Task: estimate the r²SCAN result for trigonal SrMgAu2Si2 (space group P-3m1).
Answer: energy above the convex hull 64 meV per atom, atomisation energy per atom 3.80 eV per atom, total DOS at the Fermi energy 0.35 per eV per atom, band-structure Sommerfeld coefficient γ_band 4.98 mJ/(mol K²), density 7.67 g/cm^3 and SOC-corrected formation energy -0.545 eV per atom

Q: What does r²SCAN give for tetragonal MnCoPt6 (space group P4/mmm)?
A: The energy above the convex hull is 2 meV per atom, the atomisation energy per atom is 5.57 eV per atom, the total DOS at the Fermi energy is 0.85 per eV per atom, the band-structure Sommerfeld coefficient γ_band is 16.00 mJ/(mol K²), the density is 18.11 g/cm^3 and the SOC-corrected formation energy is -0.301 eV per atom.

Q: What does r2SCAN+rVV10 give for monoclinic KPdP (space group P21/c)?
A: The energy above the convex hull is 8 meV per atom, the atomisation energy per atom is 3.53 eV per atom, the total DOS at the Fermi energy is 0.23 per eV per atom, the band-structure Sommerfeld coefficient γ_band is 1.62 mJ/(mol K²) and the density is 4.13 g/cm^3.

Task: estimate the r2SCAN+rVV10 result for BaPtAs (space group I41md).
Answer: energy above the convex hull 37 meV per atom, atomisation energy per atom 4.91 eV per atom, total DOS at the Fermi energy 0.50 per eV per atom, band-structure Sommerfeld coefficient γ_band 3.54 mJ/(mol K²), density 8.99 g/cm^3 and SOC-corrected formation energy -1.083 eV per atom

Q: What does r²SCAN give for orthorhombic HfRh6Zn5 (space group Cmmm)?
A: The energy above the convex hull is 0.0 meV per atom, the atomisation energy per atom is 4.49 eV per atom, the total DOS at the Fermi energy is 0.36 per eV per atom, the band-structure Sommerfeld coefficient γ_band is 10.1 mJ/(mol K²), the density is 11.2 g/cm^3 and the SOC-corrected formation energy is -0.621 eV per atom.

Task: estimate the r²SCAN result for orthorhombic YPd2Zn (space group Pmmn).
Answer: energy above the convex hull 55 meV per atom, atomisation energy per atom 4.21 eV per atom, total DOS at the Fermi energy 0.37 per eV per atom, band-structure Sommerfeld coefficient γ_band 3.44 mJ/(mol K²) and density 8.50 g/cm^3

Task: estimate the r²SCAN result for tetragonal Rh2AuGe (space group P4/mmm).
Answer: energy above the convex hull 96 meV per atom, atomisation energy per atom 4.80 eV per atom, total DOS at the Fermi energy 0.52 per eV per atom, band-structure Sommerfeld coefficient γ_band 4.88 mJ/(mol K²), density 13.35 g/cm^3 and SOC-corrected formation energy -0.255 eV per atom

Task: estimate the r²SCAN result for Hf2Zr2Co2In5 (space group P2/m).
Answer: energy above the convex hull 1 meV per atom, atomisation energy per atom 4.52 eV per atom, total DOS at the Fermi energy 0.31 per eV per atom, band-structure Sommerfeld coefficient γ_band 8.0 mJ/(mol K²), density 9.26 g/cm^3 and SOC-corrected formation energy -0.387 eV per atom

Q: What does r²SCAN give for SrPd2Ge (space group Pnma)?
A: The energy above the convex hull is 6 meV per atom, the atomisation energy per atom is 4.20 eV per atom, the total DOS at the Fermi energy is 0.39 per eV per atom, the band-structure Sommerfeld coefficient γ_band is 3.72 mJ/(mol K²) and the density is 7.75 g/cm^3.

Q: What does r²SCAN give for VCr2Mn (space group Immm)?
A: The energy above the convex hull is 28 meV per atom, the atomisation energy per atom is 3.80 eV per atom, the total DOS at the Fermi energy is 0.17 per eV per atom, the band-structure Sommerfeld coefficient γ_band is 1.56 mJ/(mol K²) and the density is 6.61 g/cm^3.

Q: What does r2SCAN+U give for KFeTc2O8 (space group C2/m)?
A: The energy above the convex hull is 100 meV per atom, the total DOS at the Fermi energy is 0.29 per eV per atom, the band-structure Sommerfeld coefficient γ_band is 8.3 mJ/(mol K²) and the density is 3.49 g/cm^3.

Q: What does r²SCAN give for rhombohedral Sc3Cu7Zn2 (space group R-3m)?
A: The energy above the convex hull is 29 meV per atom, the atomisation energy per atom is 3.76 eV per atom, the total DOS at the Fermi energy is 0.62 per eV per atom, the band-structure Sommerfeld coefficient γ_band is 17.5 mJ/(mol K²) and the density is 6.77 g/cm^3.